ordered W0.5Mo0.5Si (P21/m)
functional: HSE06
theoretical band gap: 0.00 eV

Nb2FeRuAs2 (Pm), 99Ru Mössbauer parameters
functional: r2SCAN
mean isomer shift against Ru metal: -0.21 mm/s

perovskite SrHfS3 (Pnma), n-type carriers
functional: r²SCAN + SOC
highest power factor over relaxation time (300 K): 20 ×10¹⁰ W/(m K² s)
highest power factor over relaxation time (600 K): 46 ×10¹⁰ W/(m K² s)
highest power factor over relaxation time (900 K): 71 ×10¹⁰ W/(m K² s)

In2GaP2As (I-4m2), (100) surface plane, 8.2 Å film
functional: r2SCAN
surface ionization energy: 5.23 eV

TaCuGe (Pnma)
functional: r2SCAN
energy of formation: -0.21 eV per atom

ScPd2Zn2 (C2/m), (100) surface plane, a half layer of Sc termination above Pd
functional: r2SCAN
tensile surface stress averaged over directions: 0.9 N/m

FeF6 (C2/c)
functional: r²SCAN+U+rVV10
field gradient Vzz (Fe): -5.95 ×10²¹ V/m²
field gradient's asymmetry (Fe): 0.44

FeAsS (P21/c), point defect F_S
functional: r²SCAN with HSE06 band edges
unpaired electrons (charge +1): 0.00
unpaired electrons (charge 0): 1

K3Sr2RuO6 (C2/m)
functional: r²SCAN + SOC
magnetic anisotropy constant: 0.26 MJ/m³
magnetic anisotropy energy: 0.31 meV per magnetic atom

ordered Mg0.5Cd0.5O (R3m)
functional: PBEsol
lowest optical phonon at the zone centre (negative if imaginary): 83.68 cm⁻¹

Ge7C (Pmm2)
functional: LDA
lowest optical phonon at the zone centre (negative if imaginary): 71.00 cm⁻¹

SrMgAg (Pnma)
functional: r2SCAN
field gradient Vzz (Sr): 2.83 ×10²¹ V/m²
field gradient's asymmetry (Sr): 0.51
quadrupole coupling size (Sr): 20.8 MHz
highest NQR line (Sr): 3.40 MHz
field gradient Vzz (Mg): -0.35 ×10²¹ V/m²
field gradient's asymmetry (Mg): 0.54

InSe (C2/m)
functional: rVV10
lowest optical phonon at the zone centre (negative if imaginary): 35.71 cm⁻¹

MgAg4Ga (P4/mmm)
functional: r2SCAN
remark: metallic, and in good metals electrons carry most of the heat
bulk over shear modulus: 5.21
longitudinal sound speed: 3.57 km/s
transverse sound speed: 1.40 km/s
mean sound speed: 1.58 km/s
Debye temperature: 182 K
minimum lattice thermal conductivity: 0.53 W/(m K)

I-42d CdSiAs2(101) on I-42d AgGaSe2(101), fit 2
functional: r²SCAN+rVV10
remark: this method missed its lab check
valence offset (film less substrate): 0.63 eV
conduction offset (film less substrate): 0.92 eV

KLiThSe3 (Cmcm)
functional: r²SCAN+rVV10
vibrational free energy (50 K): 28 meV/atom
vibrational free energy (100 K): 23 meV/atom
vibrational free energy (200 K): -1 meV/atom
vibrational free energy (298 K): -35 meV/atom
vibrational free energy (600 K): -183 meV/atom
vibrational free energy (1000 K): -438 meV/atom